[r2SCAN] GaIr₅Y₂B₂ in P4/mbm: 4d-projected local density of states at the Fermi level per eV per yttrium atom = 0.17, 5d-projected local density of states at the Fermi level per eV per iridium atom = 0.24, 4s-projected local density of states at the Fermi level per eV per gallium atom = 0.015, 4p-projected local density of states at the Fermi level per eV per gallium atom = 0.068, 2p-projected local density of states at the Fermi level per eV per boron atom = 0.081
[r2SCAN] Mn₅Si₃ in I4mm: 3d-projected local density of states at the Fermi level per eV per manganese atom = 0.79, 3p-projected local density of states at the Fermi level per eV per silicon atom = 0.16
[r2SCAN] Au₂Mg₄Ba in P4₂/mnm: 5d-projected local density of states at the Fermi level per eV per barium atom = 0.95, 5d-projected local density of states at the Fermi level per eV per gold atom = 0.040
[r2SCAN] Zn₂Rh₅SiB₂ in P4/mbm: 4d-projected local density of states at the Fermi level per eV per rhodium atom = 0.30, 3d-projected local density of states at the Fermi level per eV per zinc atom = 0.005, 3p-projected local density of states at the Fermi level per eV per silicon atom = 0.094, 2p-projected local density of states at the Fermi level per eV per boron atom = 0.073
[r²SCAN+rVV10] SnGaZnSb₃ in Imm2: 5p-projected local density of states at the Fermi level per eV per antimony atom = 0.005
[r2SCAN] AlAgLa₃ in C2/m: 5d-projected local density of states at the Fermi level per eV per lanthanum atom = 1.04, 4f-projected local density of states at the Fermi level per eV per lanthanum atom = 0.11, 4d-projected local density of states at the Fermi level per eV per silver atom = 0.076, 3p-projected local density of states at the Fermi level per eV per aluminum atom = 0.32
[r2SCAN] CoFeSc₄ in P4/mmm: 3d-projected local density of states at the Fermi level per eV per scandium atom = 0.53, 3d-projected local density of states at the Fermi level per eV per iron atom = 1.20, 3d-projected local density of states at the Fermi level per eV per cobalt atom = 0.11
[r2SCAN] SrMgAuSn2 in I-4m2: 4d-projected local density of states at the Fermi level per eV per strontium atom = 0.19, 5d-projected local density of states at the Fermi level per eV per gold atom = 0.073, 5s-projected local density of states at the Fermi level per eV per tin atom = 0.028, 5p-projected local density of states at the Fermi level per eV per tin atom = 0.32
[r2SCAN] Sn₃PdLa₃ in C2/m: 5d-projected local density of states at the Fermi level per eV per lanthanum atom = 0.89, 4f-projected local density of states at the Fermi level per eV per lanthanum atom = 0.062, 4d-projected local density of states at the Fermi level per eV per palladium atom = 0.19, 5s-projected local density of states at the Fermi level per eV per tin atom = 0.020, 5p-projected local density of states at the Fermi level per eV per tin atom = 0.31
[r2SCAN] YbP in Fm-3m: 5d-projected local density of states at the Fermi level per eV per ytterbium atom = 0.27, 4f-projected local density of states at the Fermi level per eV per ytterbium atom = 3.63, 3p-projected local density of states at the Fermi level per eV per phosphorus atom = 0.61
[r2SCAN] Ir₃Tm₅ in P6₃/mcm: 5d-projected local density of states at the Fermi level per eV per thulium atom = 0.51, 5d-projected local density of states at the Fermi level per eV per iridium atom = 0.19
[r2SCAN] MnNiNaTe₃ in P2₁/m: 3d-projected local density of states at the Fermi level per eV per nickel atom = 0.68, 3d-projected local density of states at the Fermi level per eV per manganese atom = 0.22, 5s-projected local density of states at the Fermi level per eV per tellurium atom = 0.009, 5p-projected local density of states at the Fermi level per eV per tellurium atom = 0.50
[r2SCAN] Sr3Zn2In4 in C2/m: 4d-projected local density of states at the Fermi level per eV per strontium atom = 0.43, 3d-projected local density of states at the Fermi level per eV per zinc atom = 0.008, 5s-projected local density of states at the Fermi level per eV per indium atom = 0.021, 5p-projected local density of states at the Fermi level per eV per indium atom = 0.48
[r2SCAN] PtPd₄Fe₃ in Pmma: 3d-projected local density of states at the Fermi level per eV per iron atom = 0.47, 4d-projected local density of states at the Fermi level per eV per palladium atom = 0.21, 5d-projected local density of states at the Fermi level per eV per platinum atom = 0.32
[r2SCAN] PtMn₄Ti₅ in P4/mmm: 3d-projected local density of states at the Fermi level per eV per titanium atom = 0.36, 3d-projected local density of states at the Fermi level per eV per manganese atom = 0.49, 5d-projected local density of states at the Fermi level per eV per platinum atom = 0.17
[r²SCAN+rVV10] PdTaTe₂ in P2₁/c: 4d-projected local density of states at the Fermi level per eV per palladium atom = 0.16, 5d-projected local density of states at the Fermi level per eV per tantalum atom = 0.79, 5s-projected local density of states at the Fermi level per eV per tellurium atom = 0.006, 5p-projected local density of states at the Fermi level per eV per tellurium atom = 0.15